DFT results

formula & symmetry & method & result \\
\hline
Ni2CuSi4 & R-3m & r²SCAN & energy above the convex hull 31 meV atom⁻¹; cohesive energy 4.83 eV/atom; DOS at the Fermi level 0.23 per eV per atom; unenhanced Sommerfeld coefficient γ 3.85 mJ/(mol K²); density ρ 5.28 g/cc \\
CoNi2 & Pnma & r²SCAN & energy above the convex hull 10 meV atom⁻¹; cohesive energy 4.68 eV/atom; DOS at the Fermi level 0.65 per eV per atom; unenhanced Sommerfeld coefficient γ 4.62 mJ/(mol K²); density ρ 9.22 g/cc \\
Mg8Ni2In & C2/m & r²SCAN & energy above the convex hull 69 meV atom⁻¹; cohesive energy 2.35 eV/atom; DOS at the Fermi level 0.36 per eV per atom; unenhanced Sommerfeld coefficient γ 9.3 mJ/(mol K²); density ρ 3.20 g/cc \\
NaPbCd2Cl8 & P2/m & r2SCAN+rVV10 & energy above the convex hull 67 meV atom⁻¹; cohesive energy 2.84 eV/atom; DOS at the Fermi level 0.26 per eV per atom; unenhanced Sommerfeld coefficient γ 7.4 mJ/(mol K²); density ρ 3.98 g/cc; ΔHf (incl. SOC) -1.365 eV/atom \\
Ni5GeAs & P4/mmm & r²SCAN & energy above the convex hull 11 meV atom⁻¹; cohesive energy 4.52 eV/atom; DOS at the Fermi level 0.60 per eV per atom; unenhanced Sommerfeld coefficient γ 9.80 mJ/(mol K²); density ρ 8.78 g/cc \\
PuOs4P12 & Im-3 & r²SCAN & energy above the convex hull 0.0 meV atom⁻¹; cohesive energy 5.16 eV/atom; DOS at the Fermi level 0.15 per eV per atom; unenhanced Sommerfeld coefficient γ 6.1 mJ/(mol K²); density ρ 8.66 g/cc; ΔHf (incl. SOC) -0.658 eV/atom \\
Nb3VTe8 & P-6m2 & r2SCAN+rVV10 & energy above the convex hull 38 meV atom⁻¹; cohesive energy 4.28 eV/atom; DOS at the Fermi level 0.41 per eV per atom; unenhanced Sommerfeld coefficient γ 11.8 mJ/(mol K²); density ρ 6.91 g/cc; ΔHf (incl. SOC) -0.504 eV/atom \\
Sc3MgZn8 & P3m1 & r²SCAN & energy above the convex hull 4 meV atom⁻¹; cohesive energy 2.48 eV/atom; DOS at the Fermi level 0.51 per eV per atom; unenhanced Sommerfeld coefficient γ 14.3 mJ/(mol K²); density ρ 5.76 g/cc \\